We ran DFT (r2SCAN) on NaAlSe2 (space group I-42d) and found that its hole effective mass (harmonic mean over directions) is 0.639 mₑ.